Computed values

r2SCAN+rVV10 gives SnMn₄Te₂ (P4/nmm, #129) a magnetization M of 0.0 Bohr magnetons per atom.

r2SCAN meta-GGA gives K2CdSnS4 (Pc) a magnetization M of 0.0 Bohr magnetons per atom.

r2SCAN meta-GGA gives NiMg₂La (Cmcm, #63) a magnetization M of 0.0 Bohr magnetons per atom.

HSE06 hybrid DFT gives RuCaBaO₄ (I4mm, #107) a magnetization M of 0.3 Bohr magnetons per atom.

r2SCAN meta-GGA gives PtGeS (Pmn21) a magnetization M of 0.0 Bohr magnetons per atom.

HSE06 hybrid DFT gives CrAuTeSe (R3m, #160) a magnetization M of 0.0 Bohr magnetons per atom.

r2SCAN meta-GGA predicts that GaRuLa (Pnma, #62) has a magnetization M of 0.0 Bohr magnetons per atom.

PBE0 gives norsethite BaMgC₂O₆ (R3̄c, #167) a magnetization M of 0.0 Bohr magnetons per atom.

r2SCAN meta-GGA predicts that Sc₃SrP₃ (Pmma, #51) has a magnetization M of 0.0 Bohr magnetons per atom.

r2SCAN meta-GGA predicts that HfCdO₃ (R32, #155) has a magnetization M of 0.0 Bohr magnetons per atom.

HSE06 hybrid DFT predicts that CaSrGe (Pnma, #62) has a magnetization M of 0.0 Bohr magnetons per atom.

r2SCAN meta-GGA gives Bi₂Ni₂Y (P3̄m1, #164) a magnetization M of 0.0 Bohr magnetons per atom.